Calculated properties

At the r2SCAN level, MgAu2Ga [P63/mmc] shows a ħω_p,a of 7.4 eV and a c-axis plasma frequency of 4.3 eV.
According to PBEsol+SOC, Zr6CuBi2 [P-62m] has a plasma energy ħω_p of 2.7 eV, a Fermi velocity v_F (rms) of 0.26 ×10⁶ m/s, a N(E_F) for both spins of 0.88 per eV per atom, a λ_e-ph of 0.37, a transport electron-phonon coupling constant of 0.42 and an energy below which phonons contribute 50% of the transport coupling constant λ_tr of 15 meV.
According to PBEsol+SOC, L12 LaPb3 has a plasma energy ħω_p of 5.0 eV, a Fermi velocity v_F (rms) of 0.59 ×10⁶ m/s, an Allen–Dynes logarithmically averaged phonon energy of 7.3 meV, an α²F(ω)/ω-weighted RMS phonon energy of 8.3 meV, a λ⟨ω²⟩ of 57 meV² and a phonon energy ħω where cumulative λ(ω) reaches λ/2 of 7.5 meV.
At the r2SCAN level, WNiP2 [P63/mmc] shows a ħω_p,a of 3.4 eV and a c-axis plasma frequency of 3.6 eV.
According to r2SCAN, ZrSn2 [Fddd] has a ħω_p,a of 4.8 eV, a plasma energy ħω_p in the b direction of 4.7 eV and a c-axis plasma frequency of 4.5 eV.
At the PBEsol+SOC level, ZrTaC2 [R-3m] shows a ħω_p,a of 5.9 eV and a c-axis plasma frequency of 6.3 eV.
At the r2SCAN level, Sc2MgGe2 [P4/mbm] shows a plasma energy ħω_p of 2.8 eV, a Fermi velocity v_F (rms) of 0.45 ×10⁶ m/s, a N(E_F) for both spins of 0.27 per eV per atom, a λ_e-ph of 0.19, a transport electron-phonon coupling constant of 0.21 and an energy below which phonons contribute 50% of the transport coupling constant λ_tr of 23 meV.
According to r2SCAN, WAlB [Cmcm] has a plasma energy ħω_p of 3.5 eV, a Fermi velocity v_F (rms) of 0.54 ×10⁶ m/s, a N(E_F) for both spins of 0.18 per eV per atom, a λ_e-ph of 0.25, a transport electron-phonon coupling constant of 0.25 and an energy below which phonons contribute 50% of the transport coupling constant λ_tr of 20 meV.
At the PBEsol+SOC level, NbW6Mo [P4/mmm] shows a plasma energy ħω_p of 6.2 eV, a Fermi velocity v_F (rms) of 0.77 ×10⁶ m/s, a N(E_F) for both spins of 0.40 per eV per atom, a λ_e-ph of 0.23, a transport electron-phonon coupling constant of 0.24 and an energy below which phonons contribute 50% of the transport coupling constant λ_tr of 21 meV.
At the r2SCAN level, Ba4CaMg3 [Pmmm] shows a plasma energy ħω_p of 2.6 eV, a Fermi velocity v_F (rms) of 0.36 ×10⁶ m/s, a N(E_F) for both spins of 0.91 per eV per atom, a λ_e-ph of 0.41, a transport electron-phonon coupling constant of 0.42 and an energy below which phonons contribute 50% of the transport coupling constant λ_tr of 7.1 meV.
According to r2SCAN, NdRhSi2 [Cmcm] has a plasma energy ħω_p of 4.9 eV, a Fermi velocity v_F (rms) of 0.64 ×10⁶ m/s, a N(E_F) for both spins of 0.42 per eV per atom, a λ_e-ph of 0.68, a transport electron-phonon coupling constant of 0.68 and an energy below which phonons contribute 50% of the transport coupling constant λ_tr of 14 meV.
According to r2SCAN, 1T-cobalt ditelluride has a plasma energy ħω_p of 4.4 eV, a Fermi velocity v_F (rms) of 0.62 ×10⁶ m/s, a N(E_F) for both spins of 0.45 per eV per atom, a λ_e-ph of 0.50, a transport electron-phonon coupling constant of 0.48 and an energy below which phonons contribute 50% of the transport coupling constant λ_tr of 11 meV.
According to PBEsol+SOC, Zr5Sn3B [P63/mcm] has a plasma energy ħω_p of 2.6 eV, a Fermi velocity v_F (rms) of 0.29 ×10⁶ m/s, a N(E_F) for both spins of 0.61 per eV per atom, a λ_e-ph of 0.37, a transport electron-phonon coupling constant of 0.38 and an energy below which phonons contribute 50% of the transport coupling constant λ_tr of 16 meV.
At the r2SCAN level, Sr2PdPt3Al4 [P-4m2] shows a plasma energy ħω_p of 4.6 eV, a Fermi velocity v_F (rms) of 0.58 ×10⁶ m/s, a N(E_F) for both spins of 0.46 per eV per atom, a λ_e-ph of 0.44, a transport electron-phonon coupling constant of 0.43 and an energy below which phonons contribute 50% of the transport coupling constant λ_tr of 9.7 meV.
According to PBEsol+SOC, Zr2CuSb3 [P-4m2] has a ħω_p,a of 4.0 eV and a c-axis plasma frequency of 1.9 eV.